Calculated properties

Q: What does PET-OMat-S (machine-learned potential) give for orthorhombic NbO8TiW2 (No. 35) (remark: doubtful: it relaxed to a cell whose proportions differ from the given one's by over 8%)?
A: The cell volume is 287.7 Å³, the number of atoms in the cell is 24 and the volume per atom is 11.99 Å³.

Task: estimate the GGA-PBEsol result for tetragonal As4BeCdSn2 (No. 121).
Answer: cell volume 394.3 Å³ and number of atoms in the cell 16

Q: What does r²SCAN give for hexagonal CGeTiZr (No. 187)?
A: The unit cell volume (8 atoms) is 119.4 Å³.

Task: estimate the HSE06 result for hexagonal N6Nb4TaZr (No. 187).
Answer: volume of the conventional unit cell 127.8 Å³ and number of formula units Z 1

Q: What does GGA-PBEsol give for orthorhombic LaNaO6Zr2 (No. 44)?
A: The unit cell volume is 267.2 Å³, the number of atoms in the cell is 20 and the volume per atom is 13.36 Å³.

Task: estimate the GGA-PBEsol result for tetragonal Co2NiPt (No. 123).
Answer: unit cell volume 46.89 Å³, number of atoms in the cell 4 and volume per atom 11.72 Å³

Task: estimate the PET-OMat-S (machine-learned potential) result for orthorhombic AsPRb2Se6 (No. 44).
Answer: cell volume V 693.2 Å³, number of atoms in the cell 20 and volume per atom 34.66 Å³

Q: What does r²SCAN give for cubic Cs2F6KLa (No. 225)?
A: The cell volume V is 915.2 Å³, the number of formula units Z is 4 and the volume per atom is 22.88 Å³.

Q: What does MACE-MPA-0 (machine-learned potential) give for rhombohedral SiZn (No. 166)?
A: The volume of the conventional unit cell (hexagonal axes) is 180.8 Å³ and the number of atoms in the cell is 12.

Q: What does r²SCAN give for cubic Os2TaTi (No. 225)?
A: The unit-cell volume (16 atoms) is 244.6 Å³.

Q: What does GGA-PBEsol give for orthorhombic MoN2W (No. 25)?
A: The cell volume V is 40.07 Å³ and the number of formula units Z is 1.

Task: estimate the GGA-PBEsol result for rhombohedral Ag6PS6Sb (No. 146).
Answer: unit cell volume (hexagonal axes) 874.6 Å³ and number of atoms in the cell 42

Q: What does r²SCAN give for LaAuSe2 (C2/m)?
A: The unit cell volume is 244.6 Å³, the number of formula units Z is 2 and the volume per atom is 30.58 Å³.

Task: estimate the PET-OMat-S (machine-learned potential) result for triclinic AsCdPSn (No. 1).
Answer: unit cell volume (Z = 4) 445.2 Å³

Q: What does PET-OMAD-S (machine-learned potential) give for tetragonal BV2 (No. 140)?
A: The volume of the unit cell (12 atoms) is 123.2 Å³ and the volume per atom is 10.26 Å³.

Task: estimate the r²SCAN result for tetragonal As2Ga4InSb3 (No. 119).
Answer: conventional cell volume 550.0 Å³ and number of atoms in the cell 20

Q: What does r²SCAN give for hexagonal BPtRe (No. 187)?
A: The unit cell volume is 145.3 Å³ and the number of atoms in the cell is 12.

Q: What does GGA-PBEsol give for rhombohedral C2ScY3 (No. 166)?
A: The unit-cell volume (hexagonal axes, Z = 6) is 758.4 Å³.

Task: estimate the r²SCAN+rVV10 result for PtGe2Si3As2 (P-1).
Answer: unit cell volume 305.1 Å³ and number of atoms in the cell 16

Q: What does PET-OMAD-S (machine-learned potential) give for Cd10SeSTe8 (Pm)?
A: The volume of the unit cell (20 atoms) is 651.7 Å³.

Q: What does PET-MAD-S 1.6+D3(BJ) (machine-learned potential) give for monoclinic Be2Se3TeZn2 (No. 6)?
A: The unit cell volume is 166.6 Å³ and the number of atoms in the cell is 8.

Q: What does r²SCAN+rVV10 give for orthorhombic PTiV (No. 62)?
A: The unit-cell volume is 160.4 Å³ and the number of formula units Z is 4.

Task: estimate the PET-OMat-S (machine-learned potential) result for orthorhombic Ru6Ta3Ti2W (No. 44).
Answer: cell volume V 370.1 Å³ and number of atoms in the cell 24

Task: estimate the r²SCAN result for tetragonal N4RaTa2 (No. 139).
Answer: unit cell volume (14 atoms) 246.1 Å³